Calculated properties

When the (112) surface of Ba4Bi2Te (I-42d) is calculated with r2SCAN+rVV10, the specific surface energy is 0.59 J m-2.

We ran r2SCAN meta-GGA on a W dopant on a Ta site (WTa) in amorphous Ta0.2857O0.7143 (mean over sites, Fermi level at the valence band's top, against bcc W and bcc Ta) (remark: the same calculation in HSE06 failed its lab check; a learned potential made the glass) and found that its formation energy for q = +1 is 0.50 eV, its formation energy for q = 0 is 3.53 eV, its formation energy for q = -1 is 7.07 eV and its formation energy for q = -2 is 10.84 eV.

When chalcopyrite CdSiAs2 is calculated with G0W0 with spin-orbit coupling, the calculated band-gap energy is 1.45 eV. In experiments on it, the band gap is 1.55 eV (chalcopyrite, at Γ).

When KSrPuBr6 (P-31c) is calculated with r2SCAN+U, the V_zz(K) is 0.165 ×10²¹ V/m², the (V_xx − V_yy)/V_zz at the K site is 0.42, the magnitude of C_Q(K) is 0.241 MHz, the highest NQR transition frequency for K is 0.124 MHz, the V_zz(Sr) is 1.59 ×10²¹ V/m² and the (V_xx − V_yy)/V_zz at the Sr site is 0.09.

We ran r2SCAN meta-GGA on a Ti monovacancy neighboring a Nb dopant on a Ti site (VTi–NbTi) in rutile TiO2 (P42/mnm) (remark: sensitive to the host's soft mode) and found that its binding energy of the complex (isolated defects minus complex) for (Nb_Ti–V_Ti)′′′ formed from Nb_Ti^• + V_Ti′′′′ is 0.29 eV.

When a Mn dopant on a Si site (MnSi) in BaSi7P10 (P1) (site 1a at 0.41 0.3 0.74) is calculated with r2SCAN with HSE06 band edges (remark: further charges may be stable), the number of unpaired electrons in the +2 charge state is 3, the number of unpaired electrons in the -1 charge state is 4 and the number of unpaired electrons in the -2 charge state is 5.

When V4Ru3Co (P4/mmm) is calculated with MACE-MPA-0 (machine-learned potential), the E_form is -0.20 eV atom⁻¹.

We ran revTPSS on Na2MgHgF6 (R3) (remark: doubtful: it includes the strain energy of another functional's geometry) and found that its E_form is -2.54 eV atom⁻¹.

When YPdCuSi2 (I-4m2) is calculated with r2SCAN meta-GGA, the volume-normalised absorption cross-section of a small spherical particle in water over 400–700 nm is 20 μm²/μm³ and the volume-normalised absorption cross-section of a small spherical particle in water over 700–1350 nm is 7.4 μm²/μm³.

When the 193Ir Mössbauer spectrum of Ta4Ir5Zn (P4/mmm) is calculated with r2SCAN meta-GGA, the mean isomer shift δ with respect to metallic iridium is 0.66 mm/s.

When LiAg2PSe4 (I-4) is calculated with HSE06 hybrid DFT, the calculated minimum direct band gap is 2.160 eV.

When ZnGaBi (F-43m) is calculated with r2SCAN meta-GGA, the average Bader volume per Zn atom is 16.9 Å³, the average Bader volume per Ga atom is 22.5 Å³ and the average Bader volume per Bi atom is 33.0 Å³.